Simulation summary

orthorhombic CoCr3 in Cmcm, no. 63, (001) slab, 4.0-Å-thick slab / PBEsol (remark: doubtful) / average DOS within approximately ±0.2 eV of the Fermi level 1.359 states/eV per atom / spin polarisation near the Fermi level 32.03 % / largest local spin magnetic moment μ_spin 1.347 Bohr magnetons
GaInPd2Ca, (100) thin film, slab thickness of about 9 Å, indexed in the ordered cell, Ga atoms nearest the surface replaced with Al / HSE06 / average DOS within approximately ±0.2 eV of the Fermi level 0.411 states/eV per atom
MnMo in P4/nmm, on the lattice of MnCr / r2SCAN / average DOS within approximately ±0.2 eV of the Fermi level 0.743 states/eV per atom / mean carrier speed at the Fermi energy 4.264 10⁵ m/s / spin polarisation near the Fermi level 23.08 % / largest local spin magnetic moment μ_spin 1.744 Bohr magnetons
tetragonal Pt5Y4Ca in P4/mmm, no. 123 / SOGGA / average DOS within approximately ±0.2 eV of the Fermi level 0.483 states/eV per atom
CaLa2Se3 in P-3m1, on the lattice of BaLa2Se3 / r2SCAN+SOC / average DOS within approximately ±0.2 eV of the Fermi level 0.446 states/eV per atom
tetragonal IrScLa in P4/nmm, no. 129 / r2SCAN / average DOS within approximately ±0.2 eV of the Fermi level 1.059 states/eV per atom / direction-averaged ωp 4.304 eV / ab-plane unscreened plasma frequency 3.817 eV / ωp ∥ c 5.141 eV / mean ρ0 × λ over crystal directions 10.88 10⁻¹⁶ Ω m² / resistivity–mean free path product in the basal plane 13.09 10⁻¹⁶ Ω m²
C1b MnNiSb, +2.25% biaxial strain in (001), no Poisson relaxation / PBEsol / average DOS within approximately ±0.2 eV of the Fermi level 0.257 states/eV per atom / mean carrier speed at the Fermi energy 7.851 10⁵ m/s / spin polarisation near the Fermi level 93.98 % / largest local spin magnetic moment μ_spin 3.668 Bohr magnetons / E_strained − E_unstrained 13.68 meV atom⁻¹ / mean in-plane normal stress in the tension-positive convention 5.664 GPa; vs experiment: unstrained MnNiSb (half-Heusler, F-43m): ordered moment = 3.85 μB (for Mn, spin moment only, XMCD sum rules)
L11 CuPt in R-3m, no. 166 / OFR2 / average DOS within approximately ±0.2 eV of the Fermi level 0.429 states/eV per atom / mean carrier speed at the Fermi energy 7.349 10⁵ m/s
orthorhombic ZnCu2Y2 in Immm, no. 71, in the Y2Pt2Zn lattice / TPSS / average DOS within approximately ±0.2 eV of the Fermi level 0.829 states/eV per atom
YScPtPd in F-43m / WC / average DOS within approximately ±0.2 eV of the Fermi level 0.631 states/eV per atom / mean carrier speed at the Fermi energy 5.857 10⁵ m/s
CsCl-type AlPt / MS2 / average DOS within approximately ±0.2 eV of the Fermi level 0.333 states/eV per atom / mean carrier speed at the Fermi energy 9.435 10⁵ m/s
hexagonal TaTi5 in P-62m, no. 189 / LDA (VWN) / average DOS within approximately ±0.2 eV of the Fermi level 1.526 states/eV per atom
MoIrCo5Al in Amm2, -0.5% biaxial strain in the (100) plane / PBEsol (remark: doubtful: the average over energy may be far from the value at the Fermi level itself, and can even change the other way) / average DOS within approximately ±0.2 eV of the Fermi level 1.188 states/eV per atom
orthorhombic Ga2B2NAs3 in Amm2, no. 38 / optB88-vdW / average DOS within approximately ±0.2 eV of the Fermi level 0.131 states/eV per atom
orthorhombic Mo3Ta2W in Cmm2, no. 35 / HSE12s / average DOS within approximately ±0.2 eV of the Fermi level 0.472 states/eV per atom
tetragonal Bi2Sc4PSe in P4/mmm, no. 123 / HSE06 / average DOS within approximately ±0.2 eV of the Fermi level 0.241 states/eV per atom / Hill shear modulus 48.41 GPa / E_Hill 120.3 GPa / elastic modulus C11 176.8 GPa / elastic modulus C12 27.85 GPa / elastic modulus C13 29.23 GPa
rhombohedral YLaP2 in R-3m, no. 166 / LDA / average DOS within approximately ±0.2 eV of the Fermi level 0.114 states/eV per atom
NbIr4 in I4/m / PBEsol / average DOS within approximately ±0.2 eV of the Fermi level 0.810 states/eV per atom / Hill shear modulus 191.6 GPa / E_Hill 484.3 GPa / elastic modulus C11 571.9 GPa / elastic modulus C12 205.4 GPa / elastic modulus C13 250.1 GPa
TiSe2 in I41/amd / PBEsol / average DOS within approximately ±0.2 eV of the Fermi level 0.436 states/eV per atom
tetragonal SnNi6Cr in P4/mmm, no. 123 / mBEEF / average DOS within approximately ±0.2 eV of the Fermi level 0.975 states/eV per atom / spin polarisation near the Fermi level 2.74 % / largest local spin magnetic moment μ_spin 2.569 Bohr magnetons
tetragonal MnCuGdGe2 in I-4m2, no. 119 / PBEsol+U / average DOS within approximately ±0.2 eV of the Fermi level 0.512 states/eV per atom / spin polarisation near the Fermi level -28.41 % / largest local spin magnetic moment μ_spin 6.958 Bohr magnetons
tetragonal Pd2PtHf in P4/mmm, no. 123 / LDA / average DOS within approximately ±0.2 eV of the Fermi level 0.194 states/eV per atom / mean carrier speed at the Fermi energy 3.379 10⁵ m/s
hexagonal TaTi2 in P6/mmm, no. 191, (10-11) slab, 4.5-Å-thick slab / HSE06 (remark: doubtful: the cells may differ in a second way, such as a distortion that only some of them made, so their differences needn't come from the stated change) / average DOS within approximately ±0.2 eV of the Fermi level 1.166 states/eV per atom
CaMg2Hg2 in I4/mmm, on the lattice of CaMg2Au2 / HSE06 / average DOS within approximately ±0.2 eV of the Fermi level 0.448 states/eV per atom